Computed values

DFT-HSE06 gives mercury iridium fluoride (HgIrF6) in #148 a cell volume (hexagonal axes, Z = 3) of 368.6 Å³ and a volume per atom of 15.36 Å³.
DFT-PBE gives cesium mercury oxide (Cs2HgO2) in #139 a unit-cell volume (10 atoms) of 300.4 Å³.
DFT (LDA) gives Fe2CoNi in Pmmm (remark: doubtful) a unit-cell volume of 40.34 Å³, a number of formula units Z of 1 and a volume per atom of 10.08 Å³.
r2SCAN+rVV10 gives bismuth cadmium selenide (BiCdSe) in #166 a conventional cell volume (hexagonal axes, Z = 6) of 563.0 Å³.
r2SCAN+rVV10 gives TaNbN2Cl2 in #11 a unit cell volume of 209.0 Å³ and a number of formula units Z of 2.
r2SCAN+rVV10 predicts that Zn6As3Br2Cl in #55 has a unit cell volume (48 atoms) of 1126 Å³ and a volume per atom of 23.46 Å³.
HISS predicts that ZnSnGePBi in P1 has a cell volume V (Z = 1) of 123.1 Å³.
EAM (force field) gives intermetallic CoFe in #74 a volume of the conventional unit cell of 90.86 Å³, a number of atoms in the cell of 8 and a volume per atom of 11.36 Å³.
DFT-PBEsol gives NiAs-type BaO a volume of the conventional unit cell (4 atoms) of 79.46 Å³ and a volume per atom of 19.87 Å³.
HSE12s+SOC predicts that molybdenum carbide (MoC) in #194 has a volume of the unit cell of 40.64 Å³, a number of atoms in the cell of 4 and a volume per atom of 10.16 Å³.
r2SCAN+rVV10 gives barium bismuth oxide (Ba5Bi3O11) in #38 a volume of the unit cell of 692.0 Å³ and a number of atoms in the cell of 38.
DFT-r2SCAN gives intermetallic Eu3Ag2 in #127 a unit-cell volume of 307.1 Å³ and a number of formula units Z of 2.